DFT results

Task: estimate the rev-vdW-DF2 result for orthorhombic Li2NiO2.
Answer: volume of the conventional unit cell 94.47 Å³ and number of formula units Z 2

Task: estimate the MACE-MPA-0+D3(BJ) (machine-learned potential) result for lanthanum disilicate (Fd-3m, no. 227).
Answer: volume of the conventional unit cell 991.4 Å³ and number of atoms in the cell 88

Task: estimate the r2SCAN meta-GGA result for Au3Hf (P63/mmc, no. 194).
Answer: volume of the conventional unit cell (8 atoms) 145.5 Å³

Q: What does r2SCAN meta-GGA give for Ba3Al2Ge4 (C2/m)?
A: The volume of the conventional unit cell is 488.3 Å³, the number of atoms in the cell is 18 and the volume per atom is 27.13 Å³.

Task: estimate the HSE06 hybrid DFT result for MnPt3O6 (Cmmm) (remark: not the ground state).
Answer: volume of the conventional unit cell (20 atoms) 225.5 Å³

Q: What does mBEEF give for Bi2Hf6Sn (P-62m, no. 189)?
A: The volume of the conventional unit cell is 199.2 Å³ and the number of formula units Z is 1.

Task: estimate the PET-MAD-S 1.6+D3(BJ) (machine-learned potential) result for AlAs4GaIn2 (Pmm2, no. 25).
Answer: volume of the conventional unit cell 201.1 Å³ and number of atoms in the cell 8

Task: estimate the PBEsol+D3 result for CNRb (R3m, no. 160).
Answer: volume of the conventional unit cell (hexagonal axes, Z = 3) 182.1 Å³

Q: What does r²SCAN+rVV10 give for MgIn2Te4 (Pmn21)?
A: The volume of the conventional unit cell (14 atoms) is 492.0 Å³.

Q: What does SevenNet-0 (machine-learned potential) give for Bi3O6Sc (R-3, no. 148)?
A: The volume of the conventional unit cell (hexagonal axes) is 973.4 Å³, the number of atoms in the cell is 60 and the volume per atom is 16.22 Å³.

Q: What does DFT (PBEsol) give for BaNaNbO6Zr (F-43m, no. 216)?
A: The volume of the conventional unit cell is 540.6 Å³ and the number of atoms in the cell is 40.

Q: What does HSE06 hybrid DFT give for ZnAlBO4 (I-4)?
A: The volume of the conventional unit cell (14 atoms) is 142.5 Å³.

Q: What does DFT (PBEsol) give for HgMg3Te4 (R3m, no. 160)?
A: The volume of the conventional unit cell (hexagonal axes) is 809.0 Å³, the number of atoms in the cell is 24 and the volume per atom is 33.71 Å³.

Task: estimate the r2SCAN meta-GGA result for BiCsF7Lu (Cmcm, no. 63).
Answer: volume of the conventional unit cell (40 atoms) 729.6 Å³

Q: What does DFT (PBE) give for CNTi2 (P4/mmm, no. 123)?
A: The volume of the conventional unit cell (4 atoms) is 39.44 Å³ and the volume per atom is 9.860 Å³.

Q: What does r2SCAN meta-GGA give for Li6N4Ru (P42/nmc, no. 137)?
A: The volume of the conventional unit cell (22 atoms) is 212.3 Å³.